Calculated properties

[r2SCAN+rVV10] amorphous In0.75Zn0.13Ge0.12Ox (remark: a learned potential made the glass; this method failed its lab check; its conductivities tend to be low): Allen–Feldman thermal conductivity κ_AF at room temperature = 0.746 W/m·K, α(300 K) = 0.301 mm²/s
[r2SCAN+rVV10] amorphous Ga54In26Zn20 oxide (remark: a learned potential made the glass; this method failed its lab check; its conductivities tend to be low): Allen–Feldman thermal conductivity κ_AF at room temperature = 0.794 W/m·K, α(300 K) = 0.312 mm²/s
[r2SCAN+rVV10] amorphous Se0.72Ge0.16In0.12 (remark: a learned potential made the glass; this method failed its lab check; its conductivities tend to be low): Allen–Feldman thermal conductivity κ_AF at room temperature = 0.141 W/m·K, α(300 K) = 0.107 mm²/s
[r2SCAN+rVV10] amorphous tin zinc oxide (Zn/(Sn+Zn) = 0.46) (remark: a learned potential made the glass; this method failed its lab check; its conductivities tend to be low): Allen–Feldman thermal conductivity κ_AF at room temperature = 0.829 W/m·K, α(300 K) = 0.320 mm²/s
[r2SCAN+rVV10] amorphous Ge14Te34Se30S22 (remark: a learned potential made the glass; this method failed its lab check; its conductivities tend to be low): Allen–Feldman thermal conductivity κ_AF at room temperature = 0.128 W/m·K, α(300 K) = 0.104 mm²/s
[r2SCAN+rVV10] amorphous silicon zirconium oxide (Zr/(Si+Zr) = 0.13) (remark: a learned potential made the glass; the cells have voids; this method failed its lab check; its conductivities tend to be low): Allen–Feldman thermal conductivity κ_AF at room temperature = 0.834 W/m·K, α(300 K) = 0.494 mm²/s
[r2SCAN+rVV10] amorphous Al0.8P0.2Ox (remark: a learned potential made the glass; this method failed its lab check; its conductivities tend to be low): Allen–Feldman thermal conductivity κ_AF at room temperature = 1.12 W/m·K, α(300 K) = 0.515 mm²/s
[r2SCAN+rVV10] amorphous Ta0.4Hf0.28Al0.16Zr0.16Ox (remark: a learned potential made the glass; this method failed its lab check; its conductivities tend to be low): Allen–Feldman thermal conductivity κ_AF at room temperature = 0.779 W/m·K, α(300 K) = 0.326 mm²/s
[r2SCAN+rVV10] amorphous silicon-boron-carbon (62 at.% Si, 30 at.% B and 8 at.% C, 2.505 g/cm3) (remark: a learned potential made the glass; this method failed its lab check; its conductivities tend to be low): Allen–Feldman thermal conductivity κ_AF at room temperature = 0.796 W/m·K, α(300 K) = 0.388 mm²/s
[r2SCAN+rVV10] amorphous La0.59Hf0.31Pb0.05Te0.05Ox (remark: a learned potential made the glass; this method failed its lab check; its conductivities tend to be low): Allen–Feldman thermal conductivity κ_AF at room temperature = 0.696 W/m·K, α(300 K) = 0.322 mm²/s
[r2SCAN+rVV10] amorphous Nb35La34Zr31 oxide (remark: a learned potential made the glass; this method failed its lab check; its conductivities tend to be low): Allen–Feldman thermal conductivity κ_AF at room temperature = 0.790 W/m·K, α(300 K) = 0.345 mm²/s
[r2SCAN+rVV10] amorphous Ta0.88La0.12Ox (remark: a learned potential made the glass; this method failed its lab check; its conductivities tend to be low): Allen–Feldman thermal conductivity κ_AF at room temperature = 0.650 W/m·K, α(300 K) = 0.301 mm²/s
[r2SCAN+rVV10] amorphous Si0.51Ca0.22B0.14Al0.13Ox (remark: a learned potential made the glass; this method failed its lab check; its conductivities tend to be low): Allen–Feldman thermal conductivity κ_AF at room temperature = 0.811 W/m·K, α(300 K) = 0.437 mm²/s
[r2SCAN+rVV10] amorphous Bi0.5Pb0.5Ox (remark: a learned potential made the glass; the cells have voids; this method failed its lab check; its conductivities tend to be low): Allen–Feldman thermal conductivity κ_AF at room temperature = 0.345 W/m·K, α(300 K) = 0.198 mm²/s
[r2SCAN+rVV10] amorphous Sb22S78 (remark: a learned potential made the glass; this method failed its lab check; its conductivities tend to be low): Allen–Feldman thermal conductivity κ_AF at room temperature = 0.169 W/m·K, α(300 K) = 0.122 mm²/s
[r2SCAN+rVV10] amorphous Ga0.43Sn0.26In0.25W0.06Ox (remark: a learned potential made the glass; this method failed its lab check; its conductivities tend to be low): Allen–Feldman thermal conductivity κ_AF at room temperature = 0.772 W/m·K, α(300 K) = 0.314 mm²/s